{"formula": "CdGaSbTe", "sg": "R3m", "xc": "PBEsol", "unit cell volume (hexagonal axes, 12 atoms) [Å³]": 374.5}
{"formula": "B2 AlRu", "sg": "Pm-3m", "xc": "PW91", "cell volume V [Å³]": 27.37, "number of atoms in the cell": 2}
{"formula": "O32VZr15", "sg": "P1", "xc": "r2SCAN+U", "volume of the unit cell (Z = 1) [Å³]": 563.0}
{"formula": "Al2Ti3Zn", "sg": "Cmmm", "xc": "PBEsol", "unit cell volume [Å³]": 185.2, "number of formula units Z": 2, "volume per atom [Å³]": 15.43}
{"formula": "SrCuSBr", "sg": "P4/nmm", "xc": "PBEsol", "unit cell volume [Å³]": 178.8, "number of formula units Z": 2}
{"formula": "InNbTi", "sg": "I4mm", "xc": "PET-OMat-S (machine-learned potential)", "volume of the conventional unit cell [Å³]": 114.4, "number of atoms in the cell": 6, "volume per atom [Å³]": 19.07}
{"formula": "MnNi10", "sg": "C2/m", "xc": "SevenNet-0 (machine-learned potential)", "unit cell volume [Å³]": 239.0, "number of formula units Z": 2}
{"formula": "IrNiPdRuYZn", "sg": "P4/nmm", "xc": "r2SCAN", "cell volume V (12 atoms) [Å³]": 194.2}
{"formula": "PdIn2", "sg": "Fm-3m", "xc": "r2SCAN", "unit cell volume [Å³]": 261.4, "number of atoms in the cell": 12}
{"formula": "Al4CuPtRh2", "sg": "C222", "xc": "LDA", "volume of the conventional unit cell [Å³]": 212.5, "number of formula units Z": 2, "volume per atom [Å³]": 13.28}
{"formula": "Ta2CrMo2Fe", "sg": "C2/m", "xc": "SevenNet-0 (machine-learned potential)", "volume of the unit cell (Z = 2) [Å³]": 182.6}
{"formula": "Al6C9Sb2TlZr6", "sg": "P-3m1", "xc": "r2SCAN", "conventional cell volume [Å³]": 351.6, "number of formula units Z": 1}
{"formula": "C15 Ir2Y", "sg": "Fd-3m", "xc": "PBE", "unit cell volume [Å³]": 435.6, "number of atoms in the cell": 24}
{"formula": "ordered W0.5Mo0.5B2", "sg": "P-3m1", "xc": "PBEsol", "unit cell volume (24 atoms) [Å³]": 217.2}
{"formula": "Sr2N", "sg": "R-3m", "xc": "r2SCAN+D3(BJ)", "volume of the conventional unit cell (hexagonal axes, 9 atoms) [Å³]": 263.1}
{"formula": "F3Ge3NO4", "sg": "R3", "xc": "rev-vdW-DF2", "unit cell volume (hexagonal axes) [Å³]": 547.5, "number of formula units Z": 3}
{"formula": "Zn3WS4", "sg": "P-43m", "xc": "r2SCAN", "conventional cell volume [Å³]": 159.1, "number of atoms in the cell": 8}
{"formula": "Sc2Ni4AlSi3", "sg": "P-4m2", "xc": "r2SCAN", "unit cell volume [Å³]": 139.1, "number of atoms in the cell": 10}
{"formula": "BaLaSi2Zn2", "sg": "P-3m1", "xc": "PBEsol", "unit-cell volume (Z = 1) [Å³]": 142.4}
{"formula": "CdTi", "sg": "P4/nmm", "xc": "PBEsol", "unit cell volume (4 atoms) [Å³]": 72.93}
{"formula": "MgPt2Ta", "sg": "P4/mmm", "xc": "r2SCAN", "unit cell volume (4 atoms) [Å³]": 63.24, "volume per atom [Å³]": 15.81}
{"formula": "Hf5Zn", "sg": "P4/mmm", "xc": "PBEsol", "volume of the unit cell [Å³]": 121.3, "number of formula units Z": 1, "volume per atom [Å³]": 20.21}
{"formula": "BaCu2Se2", "sg": "I4/mmm", "xc": "r2SCAN", "volume of the unit cell (Z = 2) [Å³]": 215.2}
{"formula": "Li2CrCl4", "sg": "Fdd2", "xc": "r2SCAN+U", "cell volume V (Z = 8) [Å³]": 1196, "volume per atom [Å³]": 21.35}
{"formula": "NiPdRu2Si2", "sg": "P4/mmm", "xc": "rMS-RPBEl", "cell volume V [Å³]": 76.39, "number of formula units Z": 1}
{"formula": "Cl3KMn", "sg": "P4/mbm", "xc": "PET-OMat-S (machine-learned potential)", "remark": "not the ground state", "unit-cell volume [Å³]": 254.2, "number of formula units Z": 2}
{"formula": "B2PSb", "sg": "R3m", "xc": "r2SCAN", "conventional cell volume (hexagonal axes, Z = 6) [Å³]": 356.7}
{"formula": "Nb3Ta", "sg": "Fm-3m", "xc": "PBE", "unit cell volume [Å³]": 290.3, "number of formula units Z": 4}
{"formula": "Cd2STe", "sg": "P3m1", "xc": "Stillinger-Weber (force field)", "cell volume [Å³]": 116.5, "number of formula units Z": 1, "volume per atom [Å³]": 29.13}
{"formula": "NbO5Ta", "sg": "I4mm", "xc": "LDA+U", "cell volume [Å³]": 257.7, "number of atoms in the cell": 14}
{"formula": "Be2La2MgO6", "sg": "R-3m", "xc": "r2SCAN+rVV10", "unit cell volume (hexagonal axes) [Å³]": 371.9, "number of formula units Z": 3, "volume per atom [Å³]": 11.27}
{"formula": "Bi3Se4", "sg": "R-3m", "xc": "r2SCAN+D4", "unit cell volume (hexagonal axes) [Å³]": 616.6, "number of atoms in the cell": 21}